{"compound": "Sc6CuAl3", "space_group": "P21/m", "method": "DFT (r2SCAN)", "energy of formation [eV per atom]": -0.33}
{"compound": "Y3Al", "space_group": "Pm-3m", "method": "DFT-LDA", "energy of formation [eV per atom]": -0.23}